## Sr2ZnSbP (P21/m), Sb on P's site, in the growth that favours it most
r2SCAN+rVV10 with HSE06 band edges results
formation energy at the VBM for charge state +2: 1.80 eV
formation energy at the VBM for charge state +1: 1.21 eV
formation energy at the VBM for charge state 0: 0.82 eV

## triclinic Na2SiO2(OH)2·4H2O (P-1), native Na interstitial, in the growth that favours it most
r2SCAN+rVV10 with HSE06 band edges results
remark: further charges may be stable
formation energy at the VBM for charge state +1: -2.44 eV

## Sb2O3 (Pccn), Fe on Sb's site, in the growth that favours it most
r2SCAN with HSE06 band edges results
remark: further charges may be stable
formation energy at the VBM for charge state -1: 2.97 eV
formation energy at the VBM for charge state -2: 5.88 eV

## tetragonal HgZnS2 (P-4m2), H interstitial, in the growth that favours it most
r2SCAN with HSE06 band edges results
formation energy at the VBM for charge state +1: 0.17 eV
formation energy at the VBM for charge state 0: 1.70 eV

## Sn2P2Se6 (P21/c), S on Se's site, site 4e at 0.1 0.19 0.94, in the growth that favours it most
r2SCAN+rVV10 with HSE06 band edges results
remark: further charges may be stable
formation energy at the VBM for charge state 0: -0.06 eV
formation energy at the VBM for charge state -2: 3.20 eV

## Mg2Ge3O8 (C2/m), Fe on Mg's site, in the growth that favours it most
r2SCAN with HSE06 band edges results
formation energy at the VBM for charge state +2: -3.60 eV
formation energy at the VBM for charge state +1: -2.85 eV
formation energy at the VBM for charge state -1: 6.42 eV

## Hg2(AsO4)F (C2/c), interstitial F, in equilibrium with the phases into which the crystal would decompose
r2SCAN with HSE06 band edges results
remark: further charges may be stable
formation energy at the VBM for charge state 0: 1.95 eV
formation energy at the VBM for charge state -1: 2.53 eV

## tetragonal LaBiOSe2 (P4/nmm), O vacancy, in the growth that favours it most
r2SCAN+rVV10 with HSE06 band edges results
remark: further charges may be stable; By its imaginary polar vibration the perfect crystal would distort at 0 K, and these numbers are for the undistorted form
formation energy at the VBM for charge state +2: -1.31 eV
formation energy at the VBM for charge state +1: -0.30 eV
formation energy at the VBM for charge state 0: 0.71 eV

## Tl2SiS3 (P-1), Tl on S's site, site 2i at 0.13 0.51 0.23, in the growth that favours it most
r2SCAN+rVV10 with HSE06 band edges results
remark: further charges may be stable
formation energy at the VBM for charge state +3: -1.45 eV
formation energy at the VBM for charge state +2: -0.73 eV
formation energy at the VBM for charge state +1: 0.03 eV
formation energy at the VBM for charge state 0: 1.90 eV
formation energy at the VBM for charge state -1: 3.87 eV
formation energy at the VBM for charge state -2: 6.38 eV

## monoclinic Ta2PdS6 (C2/m), Ta on the Pd site, in the growth that favours it most
r2SCAN+rVV10 with HSE06 band edges results
remark: further charges may be stable
formation energy at the VBM for charge state +1: 2.00 eV
formation energy at the VBM for charge state 0: 2.29 eV

## orthorhombic Ag2GeTeS2 (Imm2), S on the Te site, in the growth that favours it most
r2SCAN+rVV10 with HSE06 band edges results
formation energy at the VBM for charge state 0: 0.20 eV
formation energy at the VBM for charge state -1: 1.62 eV

## orthorhombic CaLu2O4 (Pnma), Ca-site Pm, in the growth that favours it most
r2SCAN with HSE06 band edges results
formation energy at the VBM for charge state +1: -4.35 eV
formation energy at the VBM for charge state -1: 5.51 eV

## sulvanite Cu3NbTe4, Nb-site W, in the growth that favours it most
r2SCAN+rVV10 with HSE06 band edges results
remark: further charges may be stable
formation energy at the VBM for charge state +1: -0.44 eV
formation energy at the VBM for charge state 0: 0.64 eV
formation energy at the VBM for charge state -1: 2.28 eV

## triclinic SrSbS2F (P-1), F-site O, site 2i at 0.5 0.25 1.0, in the growth that favours it most
r2SCAN+rVV10 with HSE06 band edges results
formation energy at the VBM for charge state +3: 1.13 eV
formation energy at the VBM for charge state +1: 0.53 eV
formation energy at the VBM for charge state -1: 2.86 eV

## Sr2TaN3 (C2/c), V on Ta's site, in the growth that favours it most
r2SCAN with HSE06 band edges results
remark: further charges may be stable
formation energy at the VBM for charge state +4: 0.00 eV
formation energy at the VBM for charge state +3: 0.03 eV
formation energy at the VBM for charge state +1: 0.05 eV
formation energy at the VBM for charge state 0: 0.24 eV
formation energy at the VBM for charge state -1: 3.28 eV

## Zn2SiO4 (I-42d), Zn vacancy, in the growth that favours it most
r2SCAN with HSE06 band edges results
remark: further charges may be stable
formation energy at the VBM for charge state +2: 3.49 eV
formation energy at the VBM for charge state +1: 4.52 eV
formation energy at the VBM for charge state 0: 5.83 eV
formation energy at the VBM for charge state -1: 6.09 eV
formation energy at the VBM for charge state -2: 8.26 eV

## Ta3SBr7 (Cm), Te on Br's site, site 2a at 0.44 0 0.27, in the growth that favours it most
r2SCAN+rVV10 with HSE06 band edges results
formation energy at the VBM for charge state +1: 0.52 eV
formation energy at the VBM for charge state 0: 0.56 eV
formation energy at the VBM for charge state -1: 1.49 eV

## hexagonal antiperovskite Ba3SbN, native Sb interstitial, in the growth that favours it most
r2SCAN+rVV10 with HSE06 band edges results
formation energy at the VBM for charge state +1: 3.13 eV
formation energy at the VBM for charge state -1: 3.90 eV

## triclinic Sr5Mo2N7 (P-1), N-site P, site 2i at 0.03 0.55 0.82, in the growth that favours it most
r2SCAN with HSE06 band edges results
formation energy at the VBM for charge state 0: 0.64 eV

## tetragonal Ag2GaAlSe4 (I-4), Al-site Si, in the growth that favours it most
r2SCAN+rVV10 with HSE06 band edges results
formation energy at the VBM for charge state +1: -0.43 eV
formation energy at the VBM for charge state 0: 1.43 eV
formation energy at the VBM for charge state -1: 3.30 eV

## CaAl2SiO6 (Cc), Ce on Ca's site, in the growth that favours it most
r2SCAN with HSE06 band edges results
remark: further charges may be stable
formation energy at the VBM for charge state +2: -5.86 eV
formation energy at the VBM for charge state +1: -3.66 eV
formation energy at the VBM for charge state 0: 2.09 eV

## wolframite-type MgMoO4 (P2/c), N on O's site, site 4g at 0.24 0.12 0.6, in the growth that favours it most
r2SCAN with HSE06 band edges results
remark: further charges may be stable
formation energy at the VBM for charge state +3: -1.40 eV
formation energy at the VBM for charge state +2: -0.08 eV
formation energy at the VBM for charge state +1: 1.74 eV
formation energy at the VBM for charge state 0: 3.62 eV
formation energy at the VBM for charge state -1: 5.33 eV

## GaPSeS3 (P1), Ga vacancy, in the growth that favours it most
r2SCAN with HSE06 band edges results
remark: further charges may be stable
formation energy at the VBM for charge state -3: 7.27 eV

## monoclinic LaCuTeS (P2_1/c), Te-site F, in the growth that favours it most
r2SCAN with HSE06 band edges results
formation energy at the VBM for charge state +1: 1.75 eV
formation energy at the VBM for charge state 0: 2.80 eV
formation energy at the VBM for charge state -1: 4.04 eV

## LaV3O9 (P21/m), V vacancy, site 2e at 0.74 0.25 0.35, in the growth that favours it most
r2SCAN with HSE06 band edges results
formation energy at the VBM for charge state +1: 3.87 eV
formation energy at the VBM for charge state 0: 5.12 eV
formation energy at the VBM for charge state -1: 6.94 eV
formation energy at the VBM for charge state -2: 9.54 eV
formation energy at the VBM for charge state -4: 17.03 eV
formation energy at the VBM for charge state -5: 19.91 eV

## AgZnInSe3 (Cm), In vacancy, in the growth that favours it most
r2SCAN+rVV10 with HSE06 band edges results
remark: further charges may be stable
formation energy at the VBM for charge state +1: 2.19 eV
formation energy at the VBM for charge state -1: 2.61 eV
formation energy at the VBM for charge state -2: 2.79 eV
formation energy at the VBM for charge state -3: 3.88 eV

## tetragonal barium copper sulfur fluoride (BaCuSF) (P4/nmm), S-site N, in the growth that favours it most
r2SCAN with HSE06 band edges results
formation energy at the VBM for charge state -1: 5.01 eV

## CaFe2O4-type strontium indate, native In interstitial, in the growth that favours it most
r2SCAN with HSE06 band edges results
remark: further charges may be stable
formation energy at the VBM for charge state +3: -2.55 eV
formation energy at the VBM for charge state +1: 2.81 eV

## Ca2(C2O4)Cl2·2H2O (C2/m), Ca vacancy, in equilibrium with the phases into which the crystal would decompose
r2SCAN with HSE06 band edges results
remark: further charges may be stable
formation energy at the VBM for charge state 0: 2.71 eV
formation energy at the VBM for charge state -1: 6.20 eV
formation energy at the VBM for charge state -2: 8.40 eV

## Al2AsP (P-4m2), As vacancy, in the growth that favours it most
r2SCAN with HSE06 band edges results
remark: further charges may be stable
formation energy at the VBM for charge state +3: 1.16 eV
formation energy at the VBM for charge state +2: 1.43 eV
formation energy at the VBM for charge state +1: 1.67 eV
formation energy at the VBM for charge state 0: 2.98 eV
formation energy at the VBM for charge state -1: 4.40 eV
formation energy at the VBM for charge state -2: 7.15 eV

## Ca3ZrSi2O9 (P21/c), Ca vacancy, site 4e at 0.36 0.08 0.39, in the growth that favours it most
r2SCAN with HSE06 band edges results
formation energy at the VBM for charge state +4: 1.64 eV
formation energy at the VBM for charge state +3: 1.68 eV
formation energy at the VBM for charge state +2: 1.75 eV
formation energy at the VBM for charge state +1: 2.79 eV
formation energy at the VBM for charge state -1: 5.10 eV
formation energy at the VBM for charge state -2: 6.96 eV

## tetragonal AgIn2AsS2 (I-4m2), In-site Sn, in the growth that favours it most
r2SCAN+rVV10 with HSE06 band edges results
formation energy at the VBM for charge state +1: -0.33 eV
formation energy at the VBM for charge state 0: 0.46 eV
formation energy at the VBM for charge state -1: 1.75 eV